Calculated properties

According to r2SCAN, CVW (space group P3m1, #156) has a formation energy per atom of -0.33 eV per atom. According to r2SCAN, In5Ir4Pt (space group P4/mmm, #123) has a reflectance at a wavelength of 450 nm of 43 %, a reflectance at a wavelength of 550 nm of 46 %, a reflectance at a wavelength of 633 nm of 52 % and a reflectance at a wavelength of 650 nm of 53 %. At the r2SCAN level, LaPt3Si (space group P4mm, #99) shows a minimum Pt–Si interatomic distance of 2.32 Å and a minimum La–Pt interatomic distance of 3.02 Å. According to PBEsol on HSE06 bands + spin-orbit coupling, AuGaZr (space group F-43m, #216) (uniaxial [001] strain of -0.75%) has a μ_n (directional avg., T = 300 K) of 414.4 cm²/(V s), a μ_n (∥ stress, 300 K) of 379.6 cm²/(V s) and a mean transverse electron mobility (⊥ to the loading axis, 300 K) of 431.7 cm²/(V s).